Simulation summary

Compound & Symmetry & Case & Theory & Remark & Result & lab value \\
\hline
L21 AlCo$_2$Mn & - & - & PBEsol & - & net magnetic moment μ 1.0 μ_B/atom & saturation moment per atom 1 μB \\
Ca5MgCd4O10 & C2/m & - & r2SCAN+rVV10 & - & mass density 5.39 g/cm³; E$_{compound}$ − E$_{competing}$ phases 30 meV/atom; cohesive energy 4.79 eV/atom & - \\
Fddd TiSi2(010) on Pnma Cr3C2(001) & - & - & r2SCAN+rVV10 & - & work of separation W$_{sep}$ 3.93 J m-2; d$_{min}$ (film–substrate) 1.98 Å; CPD -0.58 eV & - \\
GeS$_2$ & Fd$\bar{3}$m, no. 227 & - & r2SCAN & - & shear modulus of elasticity 39 GPa; E-modulus 97 GPa & GeS2 (amorphous): shear modulus 6.06 GPa (glass, listed for glass transition range), Young's modulus 20 GPa \\
AgAu$_2$Mg & I4/mmm, no. 139 & - & r2SCAN & - & K$_0$ 112 GPa & - \\
GaInO$_4$Zn & R3m, no. 160 & - & r2SCAN & - & mean on-site interatomic force constant (IFC) for Zn 169 N/m; mean on-site interatomic force constant (IFC) for In 265 N/m; mean on-site interatomic force constant (IFC) for Ga 307 N/m; mean on-site interatomic force constant (IFC) for O 210 N/m & - \\
P4/nmm SrHCl(001) on P63/mmc MoS2(0001) & - & - & r2SCAN+rVV10 & - & work of separation W$_{sep}$ 0.239 J m-2; d$_{min}$ (film–substrate) 3.43 Å; interfacial dipole -0.0707 eV & - \\
Bi$_{14}$O$_{26}$Te$_7$ & Fmm2, no. 42 & - & HSE06 & - & calculated minimum direct energy gap 1.69 eV & - \\
chalcopyrite AgInS$_2$ & - & - & HSE06 & - & formation energy -0.5 eV/atom & - \\
ScNbO4 & C2/m & - & r2SCAN & - & m*$_h$,b 4.2 m0; hole effective mass at 16° from the c* axis 14 m0 & - \\
InMg$_2$Ru(0001) slab & P6$_3$/mmc, no. 194 & 4.2 Å film & r2SCAN & - & workfunction 3.3 eV & - \\
P-6m2 WC(10-10) on F-43m GaAs(100) & - & - & r2SCAN+rVV10 with HSE06 band edges & this method failed a lab check: a barrier's change between two metals on one substrate & electron injection barrier 1.00 eV; hole injection barrier 0.302 eV & - \\